Within r2SCAN meta-GGA, cubic Ce$_{3}$Cu$_{3}$Sb$_{4}$ in #220 is found to have a formation energy of -0.88 eV/atom. Within r2SCAN+rVV10, amorphous Si$_{5}$Se$_{63}$Te$_{32}$ (remark: a learned potential made the glass) is found to have a density of 4.74 g/cm³. monoclinic La$_{3}$Ir$_{2}$Si$_{4}$ in #12 was studied in r2SCAN meta-GGA, where its electrons per atom (filled shells, La 5d) equals 2.1, its band centre from the Fermi level (filled shells, La 5d) equals -2.52 eV, its electrons per atom (filled shells, La 4f) equals 0.2, its band centre from the Fermi level (filled shells, La 4f) equals -1.81 eV, its electrons per atom (filled shells, Ir 5d) equals 8.1 and its band centre from the Fermi level (filled shells, Ir 5d) equals -2.84 eV. Within r2SCAN meta-GGA, Au13Ga5 in Pm is found to have a resistivity times mean free path along worst axis of 17.9 ×10⁻¹⁶ Ω m². Within HISS, the (001) surface of PbO in P212121 (13.0 Å film) is found to have a theoretical band gap of 3.08 eV. Experimentally, bulk PbO (phase not stated) has a band gap of 2.8 eV. Within HSE06 + SOC, n-type carriers in orthorhombic ordered BaSe$_{0.2}$S$_{0.8}$ in #71 is found to have a Seebeck coefficient at 600 K (doping 1e+18 per cm³) of -588 μV/K, a Seebeck coefficient at 600 K (doping 1e+19 per cm³) of -391 μV/K, a Seebeck coefficient at 600 K (doping 1e+20 per cm³) of -202 μV/K and a Seebeck coefficient at 600 K (doping 1e+21 per cm³) of -64 μV/K. tetragonal SrCu$_{2}$O$_{2}$ in #141 was studied in r2SCAN meta-GGA, where its mean Bader charge (Sr) equals 1.57 e, its mean Bader charge (Cu) equals 0.50 e and its mean Bader charge (O) equals -1.29 e. monoclinic Be$_{4}$Si$_{3}$CN$_{8}$ in #5 (ε_[001] = -3.6%, uniaxial) was studied in r2SCAN meta-GGA, where its theoretical smallest direct gap equals 4.073 eV.